{"compound": "orthorhombic Sn3N4", "space_group": "Pnma", "method": "Hartree-Fock+SOC", "computed band gap [eV]": 8.28, "experiment": "Sn3N4 (γ, spinel, Fd-3m): band gap = 1.6 eV (direct, approximate)"}
{"compound": "orthorhombic ZnP2", "space_group": "Pna21", "system": "at 5 GPa", "method": "M05-2X", "computed band gap [eV]": 4.14, "experiment": "ZnP2 (black modification (type 2)) at ambient pressure: band gap = 1.6 eV (single crystal, 2 K, from C exciton series, E parallel to c)"}